[r2SCAN meta-GGA] Ga2SeTe2 (Imm2, No. 44), +1.5% uniaxial strain along [100] (remark: doubtful): hole effective mass mh* harmonically averaged over directions = 0.423 m0
[r2SCAN+rVV10] Gd6BCl12 (R-3, No. 148): me* = 1.60 m0